{"compound": "RbAgSe4", "space_group": "P2_12_12_1, #19", "system": "H interstitial defect", "method": "r2SCAN+rVV10 with HSE06 band edges", "unpaired-electron count n_unp at a net charge of +1": 0.00, "unpaired-electron count n_unp at a net charge of 0": 1, "unpaired-electron count n_unp at a net charge of -1": 0.00}
{"compound": "trirutile zinc tantalate", "system": "Ta-on-Zn antisite", "method": "r2SCAN with HSE06 band edges", "unpaired-electron count n_unp at a net charge of +3": 0.00, "unpaired-electron count n_unp at a net charge of +2": 1, "unpaired-electron count n_unp at a net charge of -1": 0.00}
{"compound": "sillimanite (Al2SiO5)", "space_group": "Pnma, #62", "system": "substitutional Mg impurity at the Al site, site 4a at 0 0 0", "method": "r2SCAN with HSE06 band edges", "remark": "further charges may be stable", "unpaired-electron count n_unp at a net charge of 0": 1, "unpaired-electron count n_unp at a net charge of -1": 0.00}
{"compound": "BaZn3Sn4O12", "space_group": "Im-3, #204", "system": "substitutional Al impurity at the Sn site", "method": "r2SCAN with HSE06 band edges", "unpaired-electron count n_unp at a net charge of +3": 0.00, "unpaired-electron count n_unp at a net charge of +2": 1, "unpaired-electron count n_unp at a net charge of +1": 0.00, "unpaired-electron count n_unp at a net charge of 0": 1, "unpaired-electron count n_unp at a net charge of -1": 0.00}